First-principles data

r2SCAN meta-GGA predicts that MgCa2Si2 [C2/m] has an interband imaginary permittivity ε″ at 3 eV of 18 and an interband imaginary permittivity ε″ at 5 eV of 5.9.
r2SCAN meta-GGA predicts that Sn3PtPd2Y3 [P-62m] has an interband imaginary permittivity ε″ at 0.5 eV of 10, an interband imaginary permittivity ε″ at 0.75 eV of 5.4, an interband imaginary permittivity ε″ at 1 eV of 13, an interband imaginary permittivity ε″ at 1.25 eV of 26, an interband imaginary permittivity ε″ at 1.5 eV of 39 and an interband imaginary permittivity ε″ at 2 eV of 17.
r2SCAN meta-GGA predicts that Co2Sc2Pa [Immm] has an interband imaginary permittivity ε″ at 3 eV of 19 and an interband imaginary permittivity ε″ at 5 eV of 10.
r2SCAN meta-GGA gives TiSb2 [C2/m] an interband imaginary permittivity ε″ at 0.5 eV of 49, an interband imaginary permittivity ε″ at 0.75 eV of 31, an interband imaginary permittivity ε″ at 1 eV of 25, an interband imaginary permittivity ε″ at 1.25 eV of 18, an interband imaginary permittivity ε″ at 1.5 eV of 19 and an interband imaginary permittivity ε″ at 2 eV of 21.
r2SCAN meta-GGA gives SnAu2Ca2 [Immm] an interband imaginary permittivity ε″ at 3 eV of 5.5 and an interband imaginary permittivity ε″ at 5 eV of 6.1.
r2SCAN meta-GGA predicts that Cu2Ir [C2/m] has an interband imaginary permittivity ε″ at 3 eV of 16 and an interband imaginary permittivity ε″ at 5 eV of 6.5.
r2SCAN meta-GGA gives LaIrAl5 [P4/mmm] an interband imaginary permittivity ε″ at 3 eV of 16 and an interband imaginary permittivity ε″ at 5 eV of 7.7.
r2SCAN meta-GGA gives MgFe2Rh3 [P4/mmm] an interband imaginary permittivity ε″ at 3 eV of 20 and an interband imaginary permittivity ε″ at 5 eV of 5.8.
r2SCAN meta-GGA gives Rh6NbZr [P6_3/mmc] an interband imaginary permittivity ε″ at 3 eV of 30 and an interband imaginary permittivity ε″ at 5 eV of 11.
r2SCAN meta-GGA gives GaPdSrGe2 [I-4m2] an interband imaginary permittivity ε″ at 3 eV of 13 and an interband imaginary permittivity ε″ at 5 eV of 7.9.
r2SCAN meta-GGA predicts that Ru2DySi2 [I4/mmm] has an interband imaginary permittivity ε″ at 3 eV of 10 and an interband imaginary permittivity ε″ at 5 eV of 9.0.
r2SCAN meta-GGA gives InCuIr2B [P4/mmm] an interband imaginary permittivity ε″ at 0.5 eV of 3.3, an interband imaginary permittivity ε″ at 0.75 eV of 2.0, an interband imaginary permittivity ε″ at 1 eV of 4.6, an interband imaginary permittivity ε″ at 1.25 eV of 11, an interband imaginary permittivity ε″ at 1.5 eV of 14 and an interband imaginary permittivity ε″ at 2 eV of 15.
r2SCAN meta-GGA gives CuAg3Au4 [I4/mmm] an interband imaginary permittivity ε″ at 0.5 eV of 23, an interband imaginary permittivity ε″ at 0.75 eV of 11, an interband imaginary permittivity ε″ at 1 eV of 10, an interband imaginary permittivity ε″ at 1.25 eV of 6.6, an interband imaginary permittivity ε″ at 1.5 eV of 2.9 and an interband imaginary permittivity ε″ at 2 eV of 2.2.
r2SCAN meta-GGA predicts that GaAu2Ca6 [Fmmm] has an interband imaginary permittivity ε″ at 0.5 eV of 128, an interband imaginary permittivity ε″ at 0.75 eV of 41, an interband imaginary permittivity ε″ at 1 eV of 20, an interband imaginary permittivity ε″ at 1.25 eV of 15, an interband imaginary permittivity ε″ at 1.5 eV of 15 and an interband imaginary permittivity ε″ at 2 eV of 7.5.
r2SCAN meta-GGA gives Zn2Fe6C [P4/mmm] an interband imaginary permittivity ε″ at 3 eV of 14 and an interband imaginary permittivity ε″ at 5 eV of 7.2.
r2SCAN meta-GGA gives ordered PtGa0.75Al0.25 [R3] an interband imaginary permittivity ε″ at 3 eV of 17 and an interband imaginary permittivity ε″ at 5 eV of 7.9.
r2SCAN meta-GGA predicts that Ni4Sr2GeAs3 [P-4m2] has an interband imaginary permittivity ε″ at 0.5 eV of 59, an interband imaginary permittivity ε″ at 0.75 eV of 34, an interband imaginary permittivity ε″ at 1 eV of 28, an interband imaginary permittivity ε″ at 1.25 eV of 17, an interband imaginary permittivity ε″ at 1.5 eV of 13 and an interband imaginary permittivity ε″ at 2 eV of 9.2.
r2SCAN meta-GGA predicts that ordered Sc2ZnIn0.5Ga0.5 [R-3m] has an interband imaginary permittivity ε″ at 0.5 eV of 26, an interband imaginary permittivity ε″ at 0.75 eV of 13, an interband imaginary permittivity ε″ at 1 eV of 13, an interband imaginary permittivity ε″ at 1.25 eV of 31, an interband imaginary permittivity ε″ at 1.5 eV of 27 and an interband imaginary permittivity ε″ at 2 eV of 22.
r2SCAN meta-GGA predicts that Al4AgCu8 [Pmm2] has an interband imaginary permittivity ε″ at 3 eV of 12 and an interband imaginary permittivity ε″ at 5 eV of 5.6.
r2SCAN meta-GGA gives Al4Ti8C3O [P-3m1] an interband imaginary permittivity ε″ at 0.5 eV of 43, an interband imaginary permittivity ε″ at 0.75 eV of 36, an interband imaginary permittivity ε″ at 1 eV of 29, an interband imaginary permittivity ε″ at 1.25 eV of 25, an interband imaginary permittivity ε″ at 1.5 eV of 19 and an interband imaginary permittivity ε″ at 2 eV of 17.
r2SCAN meta-GGA predicts that Ni4IrPd [P4/mmm] has an interband imaginary permittivity ε″ at 0.5 eV of 125, an interband imaginary permittivity ε″ at 0.75 eV of 69, an interband imaginary permittivity ε″ at 1 eV of 52, an interband imaginary permittivity ε″ at 1.25 eV of 43, an interband imaginary permittivity ε″ at 1.5 eV of 35 and an interband imaginary permittivity ε″ at 2 eV of 20.
r2SCAN meta-GGA gives NbHf2Ge6 [C222] an interband imaginary permittivity ε″ at 3 eV of 21 and an interband imaginary permittivity ε″ at 5 eV of 15.
r2SCAN meta-GGA gives In8PtY2 [P4/mmm] an interband imaginary permittivity ε″ at 0.5 eV of 70, an interband imaginary permittivity ε″ at 0.75 eV of 47, an interband imaginary permittivity ε″ at 1 eV of 38, an interband imaginary permittivity ε″ at 1.25 eV of 36, an interband imaginary permittivity ε″ at 1.5 eV of 32 and an interband imaginary permittivity ε″ at 2 eV of 27.
r2SCAN meta-GGA predicts that ZnAuPtMg [I-4m2] has an interband imaginary permittivity ε″ at 3 eV of 9.9 and an interband imaginary permittivity ε″ at 5 eV of 5.1.
r2SCAN meta-GGA gives AlZn3Hf2 [Fmmm] an interband imaginary permittivity ε″ at 0.5 eV of 32, an interband imaginary permittivity ε″ at 0.75 eV of 23, an interband imaginary permittivity ε″ at 1 eV of 23, an interband imaginary permittivity ε″ at 1.25 eV of 25, an interband imaginary permittivity ε″ at 1.5 eV of 21 and an interband imaginary permittivity ε″ at 2 eV of 16.
r2SCAN meta-GGA gives Al2Ag4Mg [R-3m] an interband imaginary permittivity ε″ at 0.5 eV of 51, an interband imaginary permittivity ε″ at 0.75 eV of 48, an interband imaginary permittivity ε″ at 1 eV of 45, an interband imaginary permittivity ε″ at 1.25 eV of 28, an interband imaginary permittivity ε″ at 1.5 eV of 20 and an interband imaginary permittivity ε″ at 2 eV of 16.
r2SCAN meta-GGA gives Pd3SbAs [C2/m] an interband imaginary permittivity ε″ at 0.5 eV of 80, an interband imaginary permittivity ε″ at 0.75 eV of 53, an interband imaginary permittivity ε″ at 1 eV of 45, an interband imaginary permittivity ε″ at 1.25 eV of 39, an interband imaginary permittivity ε″ at 1.5 eV of 33 and an interband imaginary permittivity ε″ at 2 eV of 19.
r2SCAN meta-GGA predicts that ZnPt2PdSc2 [Ibam] has an interband imaginary permittivity ε″ at 3 eV of 14 and an interband imaginary permittivity ε″ at 5 eV of 8.2.
r2SCAN meta-GGA predicts that RhNiHfMg [F-43m] has an interband imaginary permittivity ε″ at 3 eV of 12 and an interband imaginary permittivity ε″ at 5 eV of 12.
r2SCAN meta-GGA predicts that Ga8Ag2Rh [C2/m] has an interband imaginary permittivity ε″ at 3 eV of 16 and an interband imaginary permittivity ε″ at 5 eV of 5.2.
r2SCAN meta-GGA gives Sn2Ni2Sb [P2_1/m] an interband imaginary permittivity ε″ at 3 eV of 17 and an interband imaginary permittivity ε″ at 5 eV of 8.1.
r2SCAN meta-GGA predicts that GaZn2Mg [P4/mmm] has an interband imaginary permittivity ε″ at 3 eV of 6.6 and an interband imaginary permittivity ε″ at 5 eV of 1.9.